First-principles data

| crystal | symmetry | case | method | remark | result |
|---|---|---|---|---|---|
| C$_{22}$H$_{24}$La$_{2}$O$_{16}$ | P$\bar{1}$ | - | r²SCAN+rVV10 | - | a-axis hole mass m$_{h}$,a 3.2 m₀ |
| platinum ditelluride | Pnma | - | r²SCAN+rVV10 | - | mean Bader atomic volume of platinum 21.3 Å^3; mean Bader atomic volume of tellurium 27.0 Å^3 |
| fcc Ag (111) on hexagonal GaN (11$\bar{2}$0) | - | - | r²SCAN+rVV10 | this method failed a lab check: work of separation | work of separation 1.28 J m-2 |
| TiV$_{5}$ | P$\bar{1}$ | - | r2SCAN meta-GGA | - | K$_{0}$ 143 GPa |
| CoZr$_{2}$ | I4/mcm | - | MACE-MPA-0 (machine-learned potential) | without LO-TO splitting | highest phonon wavenumber at q = 0 (without LO–TO splitting) 178 cm-1 |
| CdRbTbTe$_{3}$ (0 1 1) | Cmcm | - | r²SCAN+rVV10 | - | specific surface energy 0.4 J m-2 |
| CoCu$_{2}$La$_{2}$NiSi$_{4}$ | P4mm | superlattice period 1 + 1 | OFR2 | doubtful: it includes the strain energy of another functional's geometry | E$_{form}$ -0.7 eV/atom |
| BaRh$_{2}$Zn$_{3}$ | P6/mmm | - | r2SCAN meta-GGA | - | E$_{form}$ -0.4 eV/atom |